DFT results

crystal & symmetry & theory & remark & magnetic moment [μB per formula unit] \\
\hline
L12 Fe3Pd & Pm-3m & DFT (PBE) & - & 8.33 \\
AgBiCu23As7S32 & Cmm2 & r²SCANh & - & 0.00 \\
2H-MoTe2 & P63/mmc & DFT (PBE) & - & 0.00 \\
Sc2FeC2 & C2/m & r2SCAN meta-GGA & - & 0.00 \\
BaMnPuO6 & P-31c & r2SCAN meta-GGA & - & 5.00 \\
Ge2S3F2 & P21/c & r2SCAN meta-GGA & - & 0.00 \\
iron palladium (FePd) & R-3m & DFT-LDA & - & 3.16 \\
YbCoNiSi2 & F222 & HSEsol & another spin order may be lower & 1.03 \\